{"compound": "orthorhombic BCu3Mg", "space_group": "No. 38", "method": "MACE-MPA-0 (machine-learned potential)", "remark": "without LO-TO splitting", "ω_max(Γ) [cm^-1]": 478}
{"compound": "Pb3Sn3SeS5", "space_group": "Cm", "system": "-0.75% biaxial strain in the (100) plane", "method": "HSE06", "calculated minimum direct band gap [eV]": 1.274, "ΔE vs. the undeformed cell [meV atom⁻¹]": 0.496, "mean in-plane stress (negative in compression) [GPa]": -0.404}
{"compound": "AgSc2PuO8", "space_group": "C2/m", "method": "r2SCAN", "E_above_hull [meV atom⁻¹]": 90, "cohesive energy [eV per atom]": 5.52, "mass density [g/cc]": 6.18, "formation energy E_f calculated with spin–orbit coupling (SOC) [eV per atom]": -2.498}
{"compound": "Ho3S2", "space_group": "R-3m", "method": "r2SCAN", "heat of formation [eV per atom]": -1.80}